{"compound": "monoclinic Cu8Li3Zn3", "space_group": "C2/m, #12", "method": "r²SCAN", "ρ [g/cm^3]": 7.155, "average nearest-neighbor distance [Å]": 2.550, "a-axis lattice constant [Å]": 4.428, "unit-cell parameter b [Å]": 18.11, "c lattice constant [Å]": 4.428, "conventional-cell β [deg]": 108.6}
{"compound": "orthorhombic Sr2ZnP2", "space_group": "Ibam, #72", "method": "r2SCAN+rVV10 shifted to the HSE06 gap", "n_a(589 nm)": 3.15, "b-axis refractive index at 589 nm": 3.26, "n (E ∥ c, λ = 589 nm)": 3.38}
{"compound": "orthorhombic Zr2RuB6", "space_group": "Pbam, #55", "method": "r²SCAN", "atomic volume [Å³ per atom]": 9.7}
{"compound": "orthorhombic GaAlO3", "space_group": "Pna21, #33", "system": "valence-band holes", "method": "HSE06 + SOC", "remark": "The holes are so heavy that they may hop rather than move in bands, which the calculation assumes", "Seebeck coefficient at 900 K and a carrier concentration of 1e+18 cm⁻³ [μV/K]": 854, "Seebeck coefficient at 900 K and a carrier concentration of 1e+19 cm⁻³ [μV/K]": 656, "Seebeck coefficient at 900 K and a carrier concentration of 1e+20 cm⁻³ [μV/K]": 458, "Seebeck coefficient at 900 K and a carrier concentration of 1e+21 cm⁻³ [μV/K]": 259}
{"compound": "Ba2Au3Zn5", "space_group": "Ibam", "method": "r²SCAN", "average Ba Bader charge [e]": 1.31, "average Au Bader charge [e]": -1.01, "average Zn Bader charge [e]": 0.08}
{"compound": "NaGdTe4", "space_group": "P4/nbm", "method": "r2SCAN+rVV10", "computed band-gap energy [eV]": 0.39}
{"compound": "tetragonal AgCuAl2S4", "space_group": "I-42m, #121", "system": "H_i", "method": "HSE", "transition level ε(+/-) measured from the VBM [eV]": 1.23, "transition level ε(+/-) measured down from the CBM [eV]": 1.35}
{"compound": "cubic Mg2NF", "space_group": "Fd-3m, #227", "method": "GGA-PBEsol", "threshold energy for strong absorption (10 per micrometer) [eV]": 3.901, "spectral reflectance at 589 nm [%]": 11.09, "n at 589 nm": 1.987, "extinction coefficient κ (λ = 589 nm)": 0.128, "n at 193 nm": 2.358, "extinction coefficient κ (λ = 193 nm)": 0.787}
{"compound": "cubic SrLaAgAl", "space_group": "F-43m, #216", "method": "GGA-PBEsol", "atomic volume [Å³ per atom]": 27.7}
{"compound": "CoPtNi2Si4", "space_group": "Amm2", "system": "Amm2 order with 60% unlike pairs", "method": "LAK", "remark": "doubtful: it includes the strain energy of another functional's geometry", "enthalpy of formation [eV per atom]": -0.14}
{"compound": "orthorhombic La2PtAuGe4", "space_group": "Amm2, #38", "method": "r²SCAN", "B_0 [GPa]": 97}
{"compound": "orthorhombic CsRb2LiO2", "space_group": "Pnnm, #58", "method": "r2SCAN+rVV10 shifted to the HSE06 gap", "direct absorption edge (α = 1 μm⁻¹) [eV]": 3.52, "computed absorption onset relative to the band gap [eV]": 0.49, "direct absorption edge (α = 10 μm⁻¹) [eV]": 4.20, "589 nm absorption coefficient due to k-conserving transitions [per μm]": 0.00, "ideal solar cell efficiency for a 0.5 μm thick absorber with direct absorption only [%]": 1.2}